{"formula": "cadmium aluminum oxide (CdAl2O4)", "sg": "P21/m, No. 11", "case": "+1% biaxial strain parallel to (001)", "xc": "PET-MAD-S 1.6 (machine-learned potential)", "energy relative to the unstrained cell [meV/atom]": 1.522, "mean in-plane stress, positive in tension [GPa]": 2.735}